Computed values

With at 0 K, r2SCAN+rVV10, we obtain for RhAsS in P213 a largest clamped Pockels coefficient r of 0.29 pm/V, a largest clamped n³r of 19.5 pm/V and a clamped n³r over the permittivity along the field in the best direction of 0.98 pm/V.